Bi2 Ge2 Te5 [P1, No. 1] (61% unlike-species pairs, P1 ordering) was studied in DFT (LDA) (remark: doubtful: it includes the strain energy of another functional's geometry), where its energy relative to the Cm order equals -2.502 meV/atom.

Cd2 Hg2 S3 Se3 Zn2 [P1, No. 1] (50% unlike-species pairs, P1 ordering) was studied in Stillinger-Weber (force field), where its energy relative to the Cm order equals 2.004 meV/atom.